First-principles data

Calculations on CdSi₂ (P-3m1) with r2SCAN yield a volume of the unit cell (Z = 1) of 59.70 Å³ and a volume per atom of 19.90 Å³.
Calculations on Pb5S2I6 (C2/m) with revPBE+D3 yield a volume of the unit cell of 903.8 Å³, a number of atoms in the cell of 26 and a volume per atom of 34.76 Å³.
With PBE, we obtain for ordered LiTa₀.₅Nb₀.₅O₃ (R3) a volume of the unit cell (hexagonal axes, 30 atoms) of 327.2 Å³ and a volume per atom of 10.91 Å³.
With r2SCAN+D4, we obtain for Na₄CsI₅ (Immm) a volume of the unit cell of 775.7 Å³ and a number of formula units Z of 2.
Calculations on TlCuF₄ (I4/mcm) with r2SCAN yield a volume of the unit cell (Z = 4) of 329.5 Å³ and a volume per atom of 13.73 Å³.
With r2SCAN+rVV10, we obtain for Cs₃PrSm₂Se₆ (C2/m) a volume of the unit cell of 809.3 Å³ and a number of formula units Z of 2.
With GFN1-xTB (tight binding), we obtain for InGaAl₅P₇ (R3m) a volume of the unit cell (hexagonal axes) of 933.4 Å³ and a number of formula units Z of 3.
With mBEEF, we obtain for NbVMoO₈ (Cm) a volume of the unit cell of 300.9 Å³ and a number of formula units Z of 2.
With r2SCAN+rVV10, we obtain for SrPtGe₂Si (I4mm) a volume of the unit cell of 197.2 Å³ and a number of formula units Z of 2.
With HSEsol, we obtain for CsCuZnTiSe₄ (Ama2) a volume of the unit cell (32 atoms) of 887.7 Å³.
With r2SCAN+rVV10, we obtain for Ga₂SnBi₂ (I4/mmm) a volume of the unit cell (10 atoms) of 257.5 Å³.
Calculations on tetragonal calcium titanate perovskite with rigid-ion Morse (force field) yield a volume of the unit cell (20 atoms) of 225.7 Å³.
Calculations on YScN₂ (P4/mmm) with PET-OMat-S (machine-learned potential) yield a volume of the unit cell (Z = 1) of 52.93 Å³.
Calculations on 2H-silicon carbide (P6₃mc) with rev-vdW-DF2 yield a volume of the unit cell (4 atoms) of 41.90 Å³ and a volume per atom of 10.47 Å³.
With PBE, we obtain for TlGaAl2Sb4 (P-4m2) a volume of the unit cell of 257.1 Å³ and a number of atoms in the cell of 8.
With r2SCANh, we obtain for Na2TiTeO6 (P21/c) a volume of the unit cell (Z = 2) of 215.6 Å³.
With PBEsol, we obtain for Tl₆SiGeF₁₄ (Cmmm) a volume of the unit cell of 731.9 Å³, a number of formula units Z of 2 and a volume per atom of 16.63 Å³.
Calculations on RaAg₂SiS₄ (I222) with r2SCAN yield a volume of the unit cell (Z = 2) of 385.8 Å³ and a volume per atom of 24.11 Å³.
Calculations on InGa₄BN₆ (Cm) with PET-OMAD-S (machine-learned potential) yield a volume of the unit cell of 265.4 Å³ and a number of formula units Z of 2.
With r2SCANh, we obtain for MgV₂O₅ (Cmcm) a volume of the unit cell (32 atoms) of 400.3 Å³.
Calculations on W₂HBr₅ (Ama2) with r2SCAN+U+rVV10 yield a volume of the unit cell (32 atoms) of 902.4 Å³.
With PBEsol, we obtain for ZnBe₂N₂ (R-3m) a volume of the unit cell (hexagonal axes, 30 atoms) of 246.3 Å³.
Calculations on Ru₁₁Ir (Pmm2) with r2SCAN yield a volume of the unit cell (12 atoms) of 162.5 Å³.
Calculations on SbNb₂AsO₁₀ (Pm) with PBE yield a volume of the unit cell of 189.0 Å³ and a number of atoms in the cell of 14.
Calculations on CsLuCdTe₃ (Cmcm) with r2SCAN+rVV10 yield a volume of the unit cell of 866.4 Å³ and a number of atoms in the cell of 24.
With MACE-MPA-0 (machine-learned potential), we obtain for Zr₈GaCo₃ (P422) a volume of the unit cell (Z = 1) of 227.9 Å³.
With PBE, we obtain for Ba₃ZrNb₂O₉ (Cmmm) a volume of the unit cell (30 atoms) of 431.9 Å³.
With MACE-MPA-0 (machine-learned potential), we obtain for CoFe (R-3m) a volume of the unit cell (hexagonal axes, 6 atoms) of 69.49 Å³.
With r2SCAN+D4+SOC, we obtain for Cu2CdSiS2Se2 (C2) a volume of the unit cell of 326.4 Å³ and a number of formula units Z of 2.
Calculations on Ba3Sr2InAl5 (P-6m2) with r2SCAN yield a volume of the unit cell (11 atoms) of 346.6 Å³ and a volume per atom of 31.51 Å³.
Calculations on MgNi₁₁H₆ (P-3m1) with PBE yield a volume of the unit cell (18 atoms) of 147.4 Å³.
With r2SCAN+rVV10, we obtain for SrLuCuSe₃ (Cmcm) a volume of the unit cell of 559.7 Å³ and a number of atoms in the cell of 24.